Calculated properties

orthorhombic Y3Cu4Si4 (Immm, No. 71) was studied in r2SCAN, from the Fermi surface, where its mean plasma frequency equals 3.14 eV.
Im-3m Cr(110)/I-42d CdSiAs2(101) was studied in r2SCAN+rVV10 (remark: this method failed a lab check: work of separation), where its W_sep equals 1.97 J m-2.
Experiment gives Cu2(PO4)(OH) (libethenite, Pnnm) a density of 3.972 g/cm³ (X-ray density). monoclinic Cu2(PO4)(OH) (P2_1/c, No. 14) was studied in DFT (r2SCAN), where its E above hull equals 3 meV/atom, its E_coh equals 4.55 eV atom⁻¹ and its density equals 4.01 g/cm³.
Within HSE03, NbCo2Cu (Fm-3m) (on the lattice of NbCo2Al) (remark: doubtful) is found to have a lowest zone-center optical phonon frequency (negative if imaginary) of 188.9 1/cm.
Rb2GeO2S (P-1) was studied in r2SCAN with spin–orbit coupling, where its valence-band spin-splitting energy equals 0.00 meV, its valence-band spin-splitting coefficient α equals 0.00 eV Å, its conduction band spin-splitting energy equals 0.00 meV and its spin-splitting coefficient αCB equals 0.00 eV Å.
Within DFT (PBEsol), orthorhombic Lu4CS2 (Cmmm, No. 65) is found to have a volume per atom of 19.9 Å³ per atom.
orthorhombic TaNi9Sb2 (Pmmn, No. 59) was studied in DFT (r2SCAN), where its Wulff-shape surface energy Σγ_hkl A_hkl/ΣA_hkl equals 1.68 J m-2, its fractional area of the dominant set of symmetry-equivalent faces on the Wulff polyhedron equals 17 %, its degree of flatness of the equilibrium particle shape equals 1, its degree of elongation of the equilibrium particle shape equals 1.1, its equilibrium crystal shape (ECS) sphericity Ψ equals 0.94 and its energy of formation of a 5 nm nanocrystal equals 0.014 eV atom⁻¹.
Within rev-vdW-DF2, monoclinic TiPt3S3Te4Se (Cm, No. 8) (+0.8% biaxial strain in the (100) plane) is found to have a volume per atom of 22.8 Å³ per atom.